Calculated properties

Within r2SCAN+rVV10, the Fm-3m Pt(111)/P6<sub>3</sub>/mmc YSF(0001) interface, fit 2 (remark: this method failed a lab check: work of separation) is found to have a work of separation of 0.544 J/m².
Within DFT (r2SCAN), the NbRu<sub>5</sub>Al<sub>4</sub>(110) surface (P4/mmm, no. 123) (film 8.6 angstroms in thickness) is found to have a work function of 4.7 eV.